First-principles data

r2SCAN meta-GGA predicts that FeCo2S4 in Fd-3m has a formation energy per atom of -0.53 eV per atom.

r2SCAN meta-GGA predicts that Sn6RuCe3 in Cmcm has a formation energy per atom of -0.64 eV per atom.

r²SCAN+rVV10 predicts that HgAgCsSe2 in Cmme has a formation energy per atom of -0.63 eV per atom.

revPBE+D3 predicts that BeBr2 in Ibam has a formation energy per atom of -0.91 eV per atom. Experimentally, BeBr2 (Ibam) has a formation enthalpy of -369.7 kJ/mol (298 K).

r2SCAN meta-GGA gives Ir3RuY2 in R-3m a formation energy per atom of -0.74 eV per atom.

r²SCAN+rVV10 gives Cs2CaZnAs2 in Ibam a formation energy per atom of -0.80 eV per atom.

DFT (PBEsol) predicts that Fe4RuTi5 in P4/mmm has a formation energy per atom of -0.52 eV per atom.

DFT (PBEsol) gives BaSrHgSn in P4/mmm (2 + 2 superlattice) a formation energy per atom of -0.62 eV per atom.

r2SCAN meta-GGA gives Ag4LiF5 in I4/m a formation energy per atom of -1.54 eV per atom.

r²SCAN+rVV10 gives Cs5Pb2S4 in C2/m a formation energy per atom of -1.03 eV per atom.

DFT (PBEsol) gives CaPb4Te5 in R-3m a formation energy per atom of -0.62 eV per atom.

r2SCAN meta-GGA predicts that ZnAuTi6 in Pm-3 has a formation energy per atom of -0.25 eV per atom.

r2SCAN meta-GGA gives Sn4Ag2Sr3 in C2/m a formation energy per atom of -0.56 eV per atom.

r2SCAN meta-GGA predicts that In2Ag2Ba in C2/c has a formation energy per atom of -0.33 eV per atom.

r2SCAN meta-GGA predicts that Al6MnTa6 in R-3m has a formation energy per atom of -0.33 eV per atom.

rMS-RPBEl predicts that Sc2Se in P63/mmc has a formation energy per atom of -0.98 eV per atom.

r²SCANh gives RhAuO2 in R-3m a formation energy per atom of -0.70 eV per atom.

HSE06 hybrid DFT gives SnInAl2Cu2Sc2 in Cmmm a formation energy per atom of -0.36 eV per atom.

r2SCAN meta-GGA predicts that CuNi3Sc2 in P63/mmc has a formation energy per atom of -0.43 eV per atom.

r²SCAN+rVV10 gives C6H3N3O9 in P21 a formation energy per atom of -0.38 eV per atom.

DFT (PBEsol) predicts that Ag5TaMg4 in P4/mmm has a formation energy per atom of -0.09 eV per atom.

GAM predicts that MnPSe4 in C2/m (remark: doubtful: it includes the strain energy of another functional's geometry) has a formation energy per atom of 0.06 eV per atom.

r2SCAN meta-GGA predicts that Ag2Y3Ca in Pmc21 has a formation energy per atom of -0.20 eV per atom.

SevenNet-0 (machine-learned potential) predicts that AgPdSc in P63/mmc has a formation energy per atom of -0.65 eV per atom.

r2SCAN meta-GGA gives hafnium diarsenide in Pnma a formation energy per atom of -0.84 eV per atom.

SCAN+rVV10 gives MgSiAsP in I212121 (remark: doubtful: it includes the strain energy of another functional's geometry) a formation energy per atom of -0.45 eV per atom.

r²SCAN+rVV10 predicts that Pa3MgRb3S8 in R-3m has a formation energy per atom of -1.74 eV per atom.

r2SCAN meta-GGA predicts that GeSi2S6 in C2/c has a formation energy per atom of -0.58 eV per atom.

r2SCAN meta-GGA predicts that Ga2Ni4Ca in P42/mnm has a formation energy per atom of -0.34 eV per atom.

r2SCAN meta-GGA predicts that PtAgO2 in C2/m has a formation energy per atom of -0.43 eV per atom.

DFT (PBEsol) predicts that Li3Lu2ScPt3Pb3 in Imm2 has a formation energy per atom of -0.73 eV per atom.

r2SCAN meta-GGA predicts that PdPt6Fe in I4/mmm (remark: doubtful: it includes the strain energy of another functional's geometry) has a formation energy per atom of -0.14 eV per atom.